SnHgTl2Br4 (space group C2/m) was studied in r2SCAN with spin–orbit coupling, where its valence-band spin splitting equals 0.00 meV, its spin-splitting parameter α of the valence band equals 0.00 eV Å, its spin splitting ΔCB equals 0.00 meV and its conduction-band spin-splitting coefficient α equals 0.00 eV Å.
ScYBr6 (space group C2) was studied in r2SCAN with spin–orbit coupling, where its valence-band spin splitting equals 0.00 meV and its spin splitting ΔCB equals 0.00 meV.
C6H6CdN4O4 (space group P-1) was studied in r2SCAN with spin–orbit coupling, where its valence-band spin splitting equals 0.00 meV, its spin-splitting parameter α of the valence band equals 0.00 eV Å, its spin splitting ΔCB equals 0.00 meV and its conduction-band spin-splitting coefficient α equals 0.00 eV Å.
Within r2SCAN with spin–orbit coupling, BeLi4N2 (space group R-3m) is found to have a valence-band spin splitting of 0.00 meV, a spin-splitting parameter α of the valence band of 0.00 eV Å, a spin splitting ΔCB of 0.00 meV and a conduction-band spin-splitting coefficient α of 0.00 eV Å.
PtRb2Cl4F2 (space group I4/mmm) was studied in r2SCAN with spin–orbit coupling, where its valence-band spin splitting equals 0.00 meV, its spin-splitting parameter α of the valence band equals 0.00 eV Å, its spin splitting ΔCB equals 0.00 meV and its conduction-band spin-splitting coefficient α equals 0.00 eV Å.
Be2TlRb3F8 (space group P-3m1) was studied in r2SCAN with spin–orbit coupling, where its valence-band spin splitting equals 0.00 meV, its spin-splitting parameter α of the valence band equals 0.00 eV Å, its spin splitting ΔCB equals 0.00 meV and its conduction-band spin-splitting coefficient α equals 0.00 eV Å.
Within r2SCAN with spin–orbit coupling, Cd5TeSe4 (space group P3m1) is found to have a valence-band spin splitting of 0.00 meV and a spin splitting ΔCB of 0.00 meV.
ZnAg2Br2Cl2 (space group Pmn21) was studied in r2SCAN with spin–orbit coupling, where its valence-band spin splitting equals 6 meV, its spin-splitting parameter α of the valence band equals 0.08 eV Å and its spin splitting ΔCB equals 0.00 meV.
Rb2HgPo (space group Fm-3m) was studied in r2SCAN with spin–orbit coupling, where its valence-band spin splitting equals 0.00 meV, its spin-splitting parameter α of the valence band equals 0.00 eV Å, its spin splitting ΔCB equals 0.00 meV and its conduction-band spin-splitting coefficient α equals 0.00 eV Å.
Within r2SCAN with spin–orbit coupling, Au2Sr6N3Cl (space group P-3m1) is found to have a valence-band spin splitting of 0.00 meV, a spin-splitting parameter α of the valence band of 0.00 eV Å, a spin splitting ΔCB of 0.00 meV and a conduction-band spin-splitting coefficient α of 0.00 eV Å.
KCu2IBr2 (space group P21/m) was studied in r2SCAN with spin–orbit coupling, where its valence-band spin splitting equals 0.00 meV, its spin-splitting parameter α of the valence band equals 0.00 eV Å, its spin splitting ΔCB equals 0.00 meV and its conduction-band spin-splitting coefficient α equals 0.00 eV Å.
Within r2SCAN with spin–orbit coupling, Sr4NpN5 (space group I4) is found to have a valence-band spin splitting of 2 meV, a spin-splitting parameter α of the valence band of 0.07 eV Å and a spin splitting ΔCB of 12 meV.
Within r2SCAN with spin–orbit coupling, Ba2CdS2F2 (space group P-4m2) is found to have a valence-band spin splitting of 0.00 meV, a spin-splitting parameter α of the valence band of 0.05 eV Å and a spin splitting ΔCB of 0.00 meV.
Within r2SCAN with spin–orbit coupling, Ti2Sr3O5F4 (space group I4/mmm) is found to have a valence-band spin splitting of 0.00 meV, a spin-splitting parameter α of the valence band of 0.00 eV Å, a spin splitting ΔCB of 0.00 meV and a conduction-band spin-splitting coefficient α of 0.00 eV Å.
wöhlerite (NbZrCa4Na2Si4O17F) was studied in r2SCAN with spin–orbit coupling, where its valence-band spin splitting equals 0.00 meV and its spin splitting ΔCB equals 5 meV.
Within r2SCAN with spin–orbit coupling, Bi2TiO5 (space group C2/c) is found to have a valence-band spin splitting of 0.00 meV, a spin-splitting parameter α of the valence band of 0.00 eV Å, a spin splitting ΔCB of 0.00 meV and a conduction-band spin-splitting coefficient α of 0.00 eV Å.
Ga2Sn2Se5 (space group Pna21) was studied in r2SCAN with spin–orbit coupling, where its valence-band spin splitting equals 0.00 meV, its spin-splitting parameter α of the valence band equals 0.08 eV Å and its spin splitting ΔCB equals 56 meV.
Within r2SCAN with spin–orbit coupling, ordered TlTe0.5S1.5 (space group Pnma) is found to have a valence-band spin splitting of 0.00 meV, a spin-splitting parameter α of the valence band of 0.00 eV Å, a spin splitting ΔCB of 0.00 meV and a conduction-band spin-splitting coefficient α of 0.00 eV Å.
Within r2SCAN with spin–orbit coupling, TaC2H6TeCl5 (space group Cmc21) is found to have a valence-band spin splitting of 8 meV, a spin-splitting parameter α of the valence band of 0.20 eV Å and a spin splitting ΔCB of 4 meV.
Na3AsSO3·7H2O (space group P21) was studied in r2SCAN with spin–orbit coupling, where its valence-band spin splitting equals 3 meV and its spin splitting ΔCB equals 0.00 meV.
Within r2SCAN with spin–orbit coupling, BiNa4K2Sb (space group P-6m2) is found to have a valence-band spin splitting of 0.00 meV and a spin splitting ΔCB of 0.00 meV.
Within r2SCAN with spin–orbit coupling, KRbTe (space group F-43m) is found to have a valence-band spin splitting of 0.00 meV and a spin splitting ΔCB of 0.00 meV.
In4TlBr5 (space group Immm) was studied in r2SCAN with spin–orbit coupling, where its valence-band spin splitting equals 0.00 meV, its spin-splitting parameter α of the valence band equals 0.00 eV Å, its spin splitting ΔCB equals 0.00 meV and its conduction-band spin-splitting coefficient α equals 0.00 eV Å.
Within r2SCAN with spin–orbit coupling, Hg2P2Se6 (space group C2/c) is found to have a valence-band spin splitting of 0.00 meV, a spin-splitting parameter α of the valence band of 0.00 eV Å, a spin splitting ΔCB of 0.00 meV and a conduction-band spin-splitting coefficient α of 0.00 eV Å.